Simulation summary

| Crystal | Symmetry | Case | Functional | Result |
|---|---|---|---|---|
| rhombohedral Li3AgCl4 | R3m, rhombohedral | (0001) plane strained biaxially by +1% | r2SCAN | lowest optical phonon frequency at Γ (imaginary shown as negative) 21.79 cm⁻¹; relative permittivity εr (electronic contribution, averaged over directions) 2.653; orientationally averaged refractive index in the long-wavelength limit 1.629; birefringence Δn (ne − no) 0.000 |
| rhombohedral CaCdO2 | R-3m, rhombohedral | - | LDA | lowest optical phonon frequency at Γ (imaginary shown as negative) 137.8 cm⁻¹ |
| NbMo | Imma | - | PBEsol | lowest optical phonon frequency at Γ (imaginary shown as negative) 187.2 cm⁻¹; electron-phonon coupling parameter 0.296; average distance an electron travels between collisions at 300 K 14.65 nm |
| Mg2SnO4 | Imma | - | SevenNet-l3i5 (machine-learned potential) | lowest optical phonon frequency at Γ (imaginary shown as negative) 100.1 cm⁻¹ |
| tetragonal LiBa2NTe | P4/mmm, tetragonal | - | PET-OMAD-S (machine-learned potential) | lowest optical phonon frequency at Γ (imaginary shown as negative) 23.04 cm⁻¹ |
| orthorhombic Zr3Nb3Ir2 | Pmm2, orthorhombic | - | PBEsol | lowest optical phonon frequency at Γ (imaginary shown as negative) 107.8 cm⁻¹ |
| Mg2Cu6B | Fm-3m | - | HSE06 | lowest optical phonon frequency at Γ (imaginary shown as negative) 85.76 cm⁻¹ |
| orthorhombic AuSi | Immm, orthorhombic | with the lattice vectors of CuSi | HSE06 | lowest optical phonon frequency at Γ (imaginary shown as negative) 37.52 cm⁻¹ |
| Pd3AgCu2 | P-3m1 | - | r2SCAN | lowest optical phonon frequency at Γ (imaginary shown as negative) 49.75 cm⁻¹ |
| tetragonal Ag5Al | P4/mmm, tetragonal | +0.75% [100] uniaxial strain | PBEsol | lowest optical phonon frequency at Γ (imaginary shown as negative) 58.71 cm⁻¹ |
| tetragonal ScCo3Al2 | P4/mmm, tetragonal | - | r2SCAN | lowest optical phonon frequency at Γ (imaginary shown as negative) 152.5 cm⁻¹ |
| orthorhombic Ta3Ir5 | Amm2, orthorhombic | - | r2SCAN | lowest optical phonon frequency at Γ (imaginary shown as negative) 81.27 cm⁻¹ |
| trigonal MgPb2Se3 | P-3m1, trigonal | - | HSE06 | lowest optical phonon frequency at Γ (imaginary shown as negative) 46.72 cm⁻¹ |
| Y6AlGaN2 | Fm-3m | - | HSE06 | lowest optical phonon frequency at Γ (imaginary shown as negative) 51.30 cm⁻¹ |
| Rb2LiRhF6 | Fm-3m | - | B1WC | lowest optical phonon frequency at Γ (imaginary shown as negative) 99.32 cm⁻¹ |
| rhombohedral ordered Cd0.5Hg0.5S | R3m, rhombohedral | 4.5 GPa | HISS | lowest optical phonon frequency at Γ (imaginary shown as negative) 21.17 cm⁻¹ |